Simulation summary

PdY/a-HfO₂ stack | r2SCAN with HSE06 band edges (remark: a learned potential made the glass; doubtful) | hole Schottky barrier: 4.46 eV
crystalline Re3Mg on amorphous HfO2 with 2 O/nm² between them | r2SCAN with HSE06 band edges (remark: a learned potential made the glass; doubtful) | hole Schottky barrier: 3.95 eV
4H-SiC with an a-Al₀.₅B₀.₅O₀.₉₁N₀.₃₉ overlayer | r2SCAN with hybrid band edges (remark: a learned potential made the glass) | valence-edge offset (barrier for holes): 2.272 eV
largely disordered Pb₃Ru/a-Al₂O₃ stack, with 7 interfacial O atoms per nm² | r2SCAN with HSE06 band edges (remark: a learned potential made the glass; doubtful) | hole Schottky barrier: 3.563 eV
4H-SiC with an a-Si₀.₆Al₀.₄O₀.₇₂N₀.₇₂ overlayer | r2SCAN with hybrid band edges (remark: a learned potential made the glass) | valence-edge offset (barrier for holes): 0.904 eV
Fm-3m Cu(110) on Fd-3m Bi2Sn2O7(110) | r2SCAN+rVV10 with HSE06 band edges (remark: this method failed a lab check: a barrier's change between two metals on one substrate) | hole Schottky barrier: 2.94 eV
NiGe/In₂AsP(001) Schottky contact | r2SCAN with HSE06 band edges (remark: this method failed a lab check: a barrier's change between two contacts on one III–V crystal; this method failed a lab check: a barrier's change between two nitrides or other such compounds on Si or Ge) | hole Schottky barrier: 0.80 eV
Ni₃Mo/a-ZrO₂ stack | r2SCAN with HSE06 band edges (remark: a learned potential made the glass; doubtful) | hole Schottky barrier: 3.533 eV
crystalline NiW/a-Al₂O₃ stack, with 4.5 interfacial O atoms per nm² | r2SCAN with HSE06 band edges (remark: a learned potential made the glass; doubtful) | hole Schottky barrier: 3.864 eV
IrTa on amorphous HfO2 | r2SCAN with HSE06 band edges (remark: a learned potential made the glass; doubtful) | hole Schottky barrier: 3.894 eV
CaIr/a-HfO₂ stack | r2SCAN with HSE06 band edges (remark: a learned potential made the glass; doubtful) | hole Schottky barrier: 4.51 eV
4H-SiC with an a-La₀.₆Si₀.₄O₁.₇ overlayer | r2SCAN with hybrid band edges (remark: a learned potential made the glass) | valence-edge offset (barrier for holes): 1.73 eV
CoW on amorphous ZrO2 | r2SCAN with HSE06 band edges (remark: a learned potential made the glass; doubtful) | hole Schottky barrier: 3.651 eV
La₃Os/a-ZrO₂ stack | r2SCAN with HSE06 band edges (remark: a learned potential made the glass; doubtful) | hole Schottky barrier: 4.359 eV
1L-BiOI/Nb₂CS₂ | r2SCAN+rVV10 with HSE06 band edges (remark: this method failed a lab check: a barrier's change between two contacts, against spectra) | hole Schottky barrier: 1.17 eV
crystalline Ni₃W/a-Al₂O₃ stack, with 4.5 interfacial O atoms per nm² | r2SCAN with HSE06 band edges (remark: a learned potential made the glass; doubtful) | hole Schottky barrier: 3.12 eV